r2SCAN run on Bi2 Pd4 Sr1 (space group P42/mnm) finished: lattice constant a = 8.311 Å, c-axis lattice parameter = 4.346 Å, density = 10.30 g/cc, average nearest-neighbor distance = 2.840 Å, shortest interatomic contact = 2.759 Å
HSE06 run on Al1 Ba3 F9 (space group Pnma), aluminum self-interstitial (Al_i) finished: transition level (3+/+) above Ev = 6.30 eV, transition level (3+/+) below Ec = 2.65 eV, donor level (+/0) above Ev = 6.37 eV, donor level (+/0) below Ec = 2.58 eV, acceptor level (0/-) above Ev = 7.19 eV, acceptor level (0/-) below Ec = 1.76 eV
r2SCAN run on Ba2 Ga1 Zn4 (space group P21/m) finished: calculated Eg = 0.00 eV
HSE06 run on Rb4ZnCdPbSn (space group Cm) finished: calculated lowest direct band-gap energy E_dir = 0.766 eV
r2SCAN run on As4 Ni4 Ti1 Zr2 (space group Pm) finished: number of 4s electrons per arsenic atom in filled states = 1.6, barycentre of the filled part of the As 4s band referenced to the Fermi energy = -12.22 eV, number of 4p electrons per arsenic atom in filled states = 3.8, barycentre of the filled part of the As 4p band referenced to the Fermi energy = -4.43 eV
r²SCAN+U run on NaSnMoF6 (space group P-31c) finished: site-projected magnetic moment of Mo = 1.76 μ_B
r²SCAN+U+rVV10 run on FeOBr (iron(III) oxide bromide) (space group Pmmn) finished: net magnetization = 0.00 μ_B/atom
r2SCAN run on Y3Ni4In2 (space group C2/m) finished: ρ × λ (worst axis) = 28.7 ×10⁻¹⁶ Ω m²
r2SCAN run on Sr3CaO4 (space group Pm-3m) finished: ΔHf = -3.00 eV/atom
r2SCAN run on B1 Cu2 Pt6 (space group Fm-3m) finished: shear modulus μ = 42.5 GPa, Young's modulus E = 120 GPa, Poisson ratio (ν) = 0.41, density = 17.2 g/cc, modulus of hydrostatic compression = 228 GPa, universal elastic anisotropy (AU) = 0.34
r²SCAN+U+rVV10 run on Cs2 Ni1 O2 (space group I4/mmm) finished: calculated Eg = 2.76 eV
r2SCAN run on Y3ZrO (space group Pm-3m) finished: NN Y–O separation = 2.44 Å, NN Y–Zr separation = 3.46 Å
r2SCAN run on Au1 Ga1 La2 (space group Amm2) finished: spectral width of the hyperbolic regime = 0.00 eV, average imaginary part of the interband relative permittivity (800–2500 nm) = 41
derived from HSE06 and from an estimate of the branch point (r²SCAN+rVV10) run on Ga4 O9 Tl2 (space group P63/mcm) finished: shifted charge neutrality level (CNL) relative to the CBM = 0.65 eV
HSE06 run on alpha-quartz silicon(IV) oxide (space group P3221), boron–fluorine defect pair (B_Si–F_i) (remark: B_Si–F_i(-2) is lower with its parts further apart; B_Si–F_i can rearrange into a lower defect) finished: double acceptor level (-/2-) above Ev = 4.17 eV, double acceptor level (-/2-) below Ec = 3.62 eV
r2SCAN run on Li4 S8 Th1 Y3 (space group R-3m) finished: Fermi-level density of states = 0.23 per eV per atom
r²SCAN+rVV10 with HSE06 band edges run on ScAlN2 (010) [wurtzite (10-10)]/cubic CdS (110) heterostructure finished: barrier height for holes going from ScAlN2 to CdS = 0.260 eV, barrier height for electrons going from CdS to ScAlN2 = 2.36 eV
r²SCAN+rVV10 with HSE06 band edges run on Al2 As1 Sb1 (space group P-4m2), magnesium-for-aluminum substitution (MgAl), at the chemical potential limit most favorable to the defect (remark: further charges may be stable) finished: formation energy (charge -1, Fermi level at VBM) = 1.18 eV
r2SCAN run on Ag2 F12 Hf3 O1 (space group R-3m) finished: abs(CQ) for O = 0.041 MHz, highest ν_NQR(O) = 0.012 MHz
r²SCAN+rVV10 run on Ba2Se3 (space group C2/m) finished: elastic stiffness constant C11 = 65.4 GPa, elastic stiffness constant C12 = 16.4 GPa, elastic stiffness constant C13 = 36.5 GPa, elastic stiffness constant C22 = 85.9 GPa, elastic stiffness constant C23 = 10.5 GPa, elastic stiffness constant C33 = 72.5 GPa
r2SCAN run on K2NiF4-type rubidium tetrafluorozincate finished: mn* parallel to the (001) plane = 0.49 m_e, effective electron mass in the c direction = 0.50 m_e
r²SCAN+U+rVV10 shifted to the HSE06 gap run on TlMgMnCl6 (space group P-3) finished: RI (long-wavelength limit) = 2.03, ion-clamped dielectric constant = 4.12, n(589 nm) = 2.00, zero-frequency electronic birefringence Δn(0) = 0.069, optical birefringence at 589 nm = 0.832, direct absorption onset at α = 1 μm⁻¹ = 1.77 eV
r²SCAN+rVV10 run on AgScO2 (01-12) covered by Ta (100) finished: shortest interatomic distance across the interface = 2.04 Å, interfacial dipole = 1.30 eV
rVV10 run on Ag1 In1 P2 Se6 (space group P-31c) (remark: doubtful: the gap is so narrow that the bands may be inverted) finished: reciprocal of the direction-averaged inverse hole effective mass = 1.716 m_e
r2SCAN run on Ir1 Mg3 Zn2 (space group P2/m) finished: elastic stiffness constant C44 = 72.0 GPa, elastic stiffness constant C55 = 16.9 GPa, elastic stiffness constant C66 = 84.1 GPa, elastic stiffness constant C25 = 0.2 GPa, elastic stiffness constant C35 = 0.1 GPa
r2SCAN run on CaRuO3 (calcium ruthenium trioxide) (space group Pnma) finished: 0 K compliance matrix element S11 = 5.56 1/TPa, 0 K compliance matrix element S22 = 3.49 1/TPa, 0 K compliance matrix element S33 = 6.21 1/TPa, 0 K compliance matrix element S12 = -0.86 1/TPa, 0 K compliance matrix element S13 = -3.26 1/TPa, 0 K compliance matrix element S23 = -0.85 1/TPa
AM05 run on cubic double perovskite strontium aluminum niobate, ε_biax = +3% in the (001) plane finished: electron effective mass m* = 0.91 m_e
r2SCAN run on Y2Pd3AgAl4 (space group P-4m2) finished: ρ × λ (worst axis) = 18.8 ×10⁻¹⁶ Ω m²
TM run on Bi1 Ir1 Sb1 Zr6 (space group P-6) finished: atomic volume = 21.8 Å^3/atom
PBEsol run on Mg1 Rh1 Zr2 (space group P4mm) finished: DOS near EF (about ±0.2 eV) = 0.494 states/eV per atom, mean Fermi velocity ⟨vF⟩ = 4.026 10⁵ m/s
r²SCAN+rVV10 run on Cu2 Mn3 Te4 (space group I-42m) finished: bulk modulus = 46 GPa
HISS run on C1 Ge1 Si6 (space group Pm) finished: atomic volume = 17.4 Å^3/atom